r2SCAN+rVV10 gives orthorhombic perovskite YScO₃(110)/tetragonal MoO₂(100) (remark: an idealized interface; this method failed its lab check) a frozen-ion inverse interfacial capacitance of 2.8 m²/F and an interface contribution to EOT (frozen ions) of 1.0 Å.